First-principles data

SevenNet-l3i5 (machine-learned potential) predicts that Ba2Mn2Ni2Sb3As [C2] (remark: doubtful: the cell and its end members may not have kept one structure) has an energy of mixing from BaMnNiAs2 and BaMnNiSb2 in the I-4m2 structure of -4.127 meV/atom.